{"compound": "GaHg₂CuTe₄", "space_group": "No. 121", "method": "HSEsol", "electron effective mass [m0]": 0.05}
{"compound": "C₃H₁₂AlN", "space_group": "No. 160", "system": "2 GPa", "method": "r²SCAN+D3(BJ)-ATM", "remark": "doubtful", "electron effective mass [m0]": 1.68}
{"compound": "CH8N4O4Te", "space_group": "P-1", "method": "rVV10", "electron effective mass [m0]": 1.02}
{"compound": "BaLaAgTeS2", "space_group": "Cmcm", "method": "r²SCAN+rVV10", "electron effective mass [m0]": 0.89}